crystal	space group	functional	net magnetization [μB per atom]
ZnCd$_{2}$MgTe$_{4}$	No. 82	r2SCAN	0.00